DFT results

475 °C-annealed GaAs with a GaP content of 30% and magnesium doping of 10^18.9 cm⁻³ (growth conditions: 900 °C, anion share 0.5, 10^−1 bar hydrogen) by VASP (PBEsol with hybrid band edges) -> log10 of the holes per cm³ 18.80, acceptor level 0.0260 eV, supersaturation 0.0946 eV
AlSb:Zn ([Zn] = 10^17.55 cm⁻³, growth temperature 400 °C, anion share 0.3) by HSE (33% exact exchange) defect energies in mass action -> log10 of the holes per cm³ 17.48, supersaturation -0.266 eV
WS2:Ta ([Ta] = 10^20.6 cm⁻³, growth temperature 950 °C, anion share 0.3) by our DFT code (r²SCAN) -> log10 of the holes per cm³ 20.60, supersaturation -0.0864 eV
BP:Be ([Be] = 10^19.7 cm⁻³, growth temperature 1100 °C, anion share 1) by VASP (PBEsol with hybrid band edges) -> log10 of the holes per cm³ 19.68, acceptor level 0.0792 eV, supersaturation 0.770 eV
10^18.8 cm⁻³ Al-doped 4H-SiC from growth at 2200 °C and anion share 1 by our DFT code (r²SCAN) -> log10 of the holes per cm³ 18.08, log10 of the compensating charge per cm³ 13.84, supersaturation -1.57 eV
GaAs doped with beryllium (10^20.6 cm⁻³) and selenium (10^19.7 cm⁻³) at a growth temperature of 900 °C and an anion share of 0.65 by VASP (PBEsol with hybrid band edges) -> log10 of the holes per cm³ 20.25, acceptor level 0.0202 eV, log10 of the compensating charge per cm³ 19.9, supersaturation 0.0146 eV
InSe with 20% GaSe, doped with 10^20.2 cm⁻³ Cd, grown at 650 °C with anion share 0.6 by our DFT code (r²SCAN) -> log10 of the holes per cm³ 18.77, log10 of the compensating charge per cm³ 19.78, log10 of the solubility per cm³ 18.13, supersaturation 0.441 eV
MoTe2:Nb ([Nb] = 10^20.46 cm⁻³, growth temperature 800 °C, anion share 0.4) by our DFT code (r²SCAN) -> log10 of the holes per cm³ 20.46, acceptor level 0.0649 eV, log10 of the solubility per cm³ 21.07, supersaturation -0.282 eV